Computed values

compound; space group; theory; result
Ac4Rh3; C2/m; DFT-r2SCAN; "cell volume (14 atoms) 440.9 Å³; volume per atom 31.49 Å³"
CoSiTi; Pnma; DFT-PBE; "unit cell volume (Z = 4) 156.3 Å³; volume per atom 13.03 Å³"